{"compound": "CuCo4GaS8", "space_group": "F-43m, no. 216", "system": "(110)-oriented surface, outermost layer a half layer of S, subsurface CuCo2GaS4, from the bulk band edges", "method": "HSE", "surface ionization potential (IP) [eV]": 6.75}